1. WSSe in Imm2: rev-vdW-DF2 volume of the conventional unit cell 467.8 Å³, number of atoms in the cell 24
2. tungsten molybdenum oxide (WMoO6) in P4/mmm: GGA-PBEsol volume of the conventional unit cell 109.7 Å³, number of formula units Z 1
3. SnSi5Ge6 in Cm: GGA-PBEsol volume of the conventional unit cell (Z = 2) 539.5 Å³
4. Ti2Pd2Zn2InAl in P-4m2: GGA-PBEsol volume of the conventional unit cell 122.8 Å³, number of formula units Z 1
5. CsFeF4 in P4/mbm: r2SCAN+U volume of the conventional unit cell 199.6 Å³, number of atoms in the cell 12
6. cubic Na2WO4: GGA-PBEsol volume of the conventional unit cell (56 atoms) 758.8 Å³
7. cesium silver rhodium fluoride (CsAg2RhF6) in R-3: PET-OMat-S (machine-learned potential) volume of the conventional unit cell (hexagonal axes) 555.5 Å³, number of atoms in the cell 30, volume per atom 18.52 Å³
8. LaNi intermetallic in Cmcm: BEEF-vdW volume of the conventional unit cell 187.8 Å³, number of atoms in the cell 8, volume per atom 23.48 Å³
9. Li2CaMgI6 in R3: SevenNet-l3i5 (machine-learned potential) volume of the conventional unit cell (hexagonal axes) 1025 Å³, number of formula units Z 3
10. ordered Mg0.4Zn0.6S in R3m: HSE volume of the conventional unit cell (hexagonal axes) 630.9 Å³, number of atoms in the cell 30, volume per atom 21.03 Å³
11. Mg(N3)2 in P-3m1: r2SCAN+rVV10 volume of the conventional unit cell (Z = 1) 89.81 Å³
12. BaCoNi3O8 in R-3m: r²SCAN volume of the conventional unit cell (hexagonal axes, Z = 3) 511.8 Å³
13. C14 TbMg2: r²SCAN volume of the conventional unit cell (Z = 4) 311.6 Å³
14. MnFe3Ga intermetallic in P21/m: r²SCAN volume of the conventional unit cell (10 atoms) 126.2 Å³
15. potassium indium telluride (KInTe2) in I-4m2: r²SCAN volume of the conventional unit cell (Z = 2) 294.8 Å³, volume per atom 36.84 Å³
16. KBaAgGeTe4 in I222: r2SCAN+rVV10 volume of the conventional unit cell 513.8 Å³, number of formula units Z 2
17. Pt3Cu3Zn2 in Pmmm: r²SCAN volume of the conventional unit cell 107.2 Å³, number of atoms in the cell 8
18. ordered Rb0.5K2.5P in P3m1: HSE volume of the conventional unit cell (8 atoms) 289.6 Å³
19. Lu4Ir2AgAuC2 in I4/mmm: GGA-PBEsol volume of the conventional unit cell (20 atoms) 353.8 Å³, volume per atom 17.69 Å³
20. ScCrTaO7 in C2/m: r2SCAN+rVV10 volume of the conventional unit cell 563.6 Å³, number of atoms in the cell 40
21. WTe2 in R3m: optB88-vdW volume of the conventional unit cell (hexagonal axes, 9 atoms) 246.6 Å³, volume per atom 27.40 Å³
22. scandium copper silicide (Sc2CuSi2) in P4/mbm: r²SCAN volume of the conventional unit cell 165.5 Å³, number of atoms in the cell 10
23. sodium phosphide (NaP) in P212121: MACE-MPA-0 (machine-learned potential) volume of the conventional unit cell (16 atoms) 341.5 Å³, volume per atom 21.34 Å³
24. Y4TiF16 in P21: r2SCAN+rVV10 volume of the conventional unit cell 1107 Å³, number of formula units Z 4